| compound | space group | theory | remark | energy of mixing from NaBa2O6I and NaSr2O6I in the Fm-3m structure [meV/atom] |
|---|---|---|---|---|
| cubic SrBaNaO6I | F-43m, cubic | MACE-MPA-0 (machine-learned potential) | doubtful: the cell and its end members may not have kept one structure | 6.130 |